Calculated properties

MgRh3 (I4/mmm) / r2SCAN / λ_dip (reflectance): 550 nm / R at the reflectance dip: 66 %
YScMn2Si2 (P4mm) / r2SCAN (remark: metallic, and in good metals electrons carry most of the heat) / B/G: 1.38 / speed of longitudinal sound waves: 6.17 km s⁻¹ / transverse sound velocity: 3.74 km s⁻¹ / mean acoustic wave velocity: 4.13 km s⁻¹ / Debye temperature θ_D: 469 K / minimum lattice thermal conductivity κ_min: 1.1 W/mK
Cu2BeSiSe4 (I-42m), point defect Ni_Cu / DD-RSH-CAM / E(1+/0) - E_VBM: 1.27 eV / E_CBM - E(1+/0): 0.83 eV
Ag3Mg2F7 (I4/mmm), at 16 GPa / PBEsol / median photon energy hν for optical transitions: 10.30 eV